Calculated properties

| Compound | Space group | Functional | Result |
|---|---|---|---|
| AlLaO$_6$W | P312, #149 | r²SCAN | volume of the conventional unit cell 115.2 Å³; number of atoms in the cell 9 |
| PtS$_3$Si | C2/m, #12 | r2SCAN+rVV10 | volume of the conventional unit cell (Z = 4) 417.7 Å³ |
| O$_5$Rb$_6$ | R$\bar{3}$, #148 | r2SCAN+rVV10 | volume of the conventional unit cell (hexagonal axes, Z = 3) 730.9 Å³ |
| Al$_9$BaFe$_2$ | P6/mmm, #191 | r²SCAN | volume of the conventional unit cell (12 atoms) 217.1 Å³ |
| Ge$_3$SeSnTe$_3$ | R3m, #160 | GGA-PBEsol | volume of the conventional unit cell (hexagonal axes, 24 atoms) 629.9 Å³; volume per atom 26.25 Å³ |
| NbTaW$_6$ | Cmmm, #65 | GGA-PBEsol | volume of the conventional unit cell 257.1 Å³; number of formula units Z 2 |
| HfIn$_2$N$_2$ | R$\bar{3}$m, #166 | HSE06+D3(BJ) | volume of the conventional unit cell (hexagonal axes, 15 atoms) 242.0 Å³ |
| BaCa$_2$PSb | P4mm, #99 | GGA-PBEsol | volume of the conventional unit cell 183.9 Å³; number of atoms in the cell 5 |
| H$_5$Lu$_4$NO$_2$ | P$\bar{4}$2m, #111 | r²SCAN | volume of the conventional unit cell (Z = 1) 137.3 Å³ |
| STeZn$_2$ | Cm, #8 | r2SCAN+rVV10 | volume of the conventional unit cell 374.6 Å³; number of formula units Z 4 |
| potassium tetrafluorogallate | I$\bar{4}$m2, #119 | revPBE | volume of the conventional unit cell 224.6 Å³; number of atoms in the cell 12 |
| Hf$_2$MoSi$_2$ | P4/mbm, #127 | GGA-PBEsol | volume of the conventional unit cell 163.2 Å³; number of atoms in the cell 10 |